Computed values

At the r2SCAN level, FeIrAl2 [Fm-3m, No. 225] shows an enthalpy of formation of -0.64 eV per atom.
According to PBEsol, strontium dicarbide (SrC2) [C2/m, No. 12] has an enthalpy of formation of 0.08 eV per atom. Experimentally, SrC2 (I4/mmm) has a formation enthalpy of -75 kJ/mol (298 K).
According to r2SCAN+rVV10, C10H10FNO3S [P-1, No. 2] has an enthalpy of formation of -0.32 eV per atom.
According to r2SCAN+rVV10, ordered Rb0.5Li0.5AlCl4 [R-3, No. 148] has an enthalpy of formation of -2.03 eV per atom.
At the PBEsol level, PtS [P42/mmc] shows an enthalpy of formation of -0.46 eV per atom. In the lab, it shows a formation enthalpy of -81.6 kJ/mol, or -0.423 eV/atom (cooperite).
According to r2SCAN, Fr2CO3·3H2O [P2/c, No. 13] has an enthalpy of formation of -1.39 eV per atom.
At the r2SCAN+U level, a randomly mixed alloy of BaCo0.5Mg0.5F4 [P1, No. 1] shows an enthalpy of formation of -3.66 eV per atom.
According to r2SCAN, lead aluminate (PbAl2O4) [Ama2, No. 40] has an enthalpy of formation of -2.71 eV per atom.